Computed values

GaAl3N4 in Pmn21 by r2SCAN (remark: without LO-TO splitting) -> highest zone-center phonon frequency 766 cm-1
monoclinic Y6C2NO3 in C2/m, monoclinic, pressure: 2 GPa by r2SCAN (remark: without LO-TO splitting) -> highest zone-center phonon frequency 570 cm-1
monoclinic BiAs3S6 in P21/m, monoclinic by r²SCAN+rVV10 (remark: has imaginary modes; without LO-TO splitting) -> highest zone-center phonon frequency 374 cm-1
tetragonal AgYTe2O8 in I-4, tetragonal by r2SCAN (remark: without LO-TO splitting) -> highest zone-center phonon frequency 762 cm-1
orthorhombic germanium(II) oxide (GeO) in Pca21, orthorhombic by r²SCAN+rVV10 (remark: without LO-TO splitting) -> highest zone-center phonon frequency 582 cm-1
rhombohedral AuScF6 in R-3, rhombohedral by r2SCAN (remark: without LO-TO splitting) -> highest zone-center phonon frequency 568 cm-1
tetragonal PtBa3O4 in I4/mmm, tetragonal, (001) plane strained biaxially by +0.5% by PBEsol (remark: without LO-TO splitting) -> highest zone-center phonon frequency 614 cm-1
orthorhombic ZnPbS2 in Pmn21, orthorhombic by r2SCAN (remark: without LO-TO splitting) -> highest zone-center phonon frequency 335 cm-1
monoclinic InMnAgTe3 in Cm, monoclinic by r²SCAN+rVV10 (remark: without LO-TO splitting) -> highest zone-center phonon frequency 201 cm-1
tetragonal Pd5FeRu2 in I4/mmm, tetragonal by SevenNet-0 (machine-learned potential) (remark: not the ground state; without LO-TO splitting) -> highest zone-center phonon frequency 222 cm-1
trigonal Cu2EuSrAs2 in P-3m1, trigonal by PBEsol (remark: without LO-TO splitting) -> highest zone-center phonon frequency 223 cm-1
monoclinic ordered Al0.5In0.5SiS3 in Cm, monoclinic, uniaxial [100] strain of -1.2% by HSE06+D3(BJ) (remark: without LO-TO splitting) -> highest zone-center phonon frequency 608 cm-1
CdCN2 in R-3m, +1.5% shear strain between [0001] and [11-20] by HSE06 (remark: without LO-TO splitting) -> highest zone-center phonon frequency 2089 cm-1
LuBiCl6 in C2 by r²SCAN+rVV10 (remark: without LO-TO splitting) -> highest zone-center phonon frequency 264 cm-1
tetragonal BiLi3Te4 in I4/mmm, tetragonal by PET-MAD-S 1.6 (machine-learned potential) (remark: without LO-TO splitting) -> highest zone-center phonon frequency 216 cm-1
monoclinic Al3BNP3 in Cm, monoclinic by HSE06 (remark: without LO-TO splitting) -> highest zone-center phonon frequency 725 cm-1